{"compound": "HfNb2P", "space_group": "I-4", "method": "DFT-r2SCAN", "lowest plasma frequency of any direction [eV]": 1.87, "highest plasma frequency of any direction [eV]": 1.89, "plasma frequency along a [eV]": 1.87, "plasma frequency along b [eV]": 1.87, "plasma frequency along c [eV]": 1.89, "root-mean-square Fermi velocity [10⁵ m/s]": 1.91}
{"compound": "rhombohedral LiCu6", "space_group": "R-3", "method": "DFT-r2SCAN", "lowest plasma frequency of any direction [eV]": 7.48, "highest plasma frequency of any direction [eV]": 7.53, "plasma frequency along a [eV]": 7.48, "plasma frequency along b [eV]": 7.48, "plasma frequency along c [eV]": 7.53, "root-mean-square Fermi velocity [10⁵ m/s]": 9.42}